DFT results

We ran r2SCAN+D4 on Lu5Ge3 in P63/mcm and found that its unit cell volume is 361.6 Å³ and its number of atoms in the cell is 16.
We ran DFT (r2SCAN) on Cs3ZrNbAs4 in P212121 and found that its unit cell volume is 1432 Å³, its number of atoms in the cell is 36 and its volume per atom is 39.78 Å³.
We ran MACE-MPA-0 (machine-learned potential) on Hg3SSe2 in P3m1 and found that its unit cell volume is 356.6 Å³ and its number of atoms in the cell is 12.
When La6Sn3O2 in I4/mmm is calculated with DFT (r2SCAN), the unit cell volume (22 atoms) is 643.9 Å³.
When MgGa2SiN4 in I-42m is calculated with SevenNet-0 (machine-learned potential), the unit cell volume (16 atoms) is 179.5 Å³ and the volume per atom is 11.22 Å³.
When Sr3Cd2P4 in C2/m is calculated with SOGGA, the unit cell volume is 426.3 Å³ and the number of atoms in the cell is 18.
We ran DFT (r2SCAN) on Hf4FeNiP2 in Pm and found that its unit cell volume is 130.2 Å³, its number of formula units Z is 1 and its volume per atom is 16.27 Å³.
We ran r2SCAN+D3(BJ) on TiTe2 in P63mc and found that its unit cell volume is 164.9 Å³ and its number of formula units Z is 2.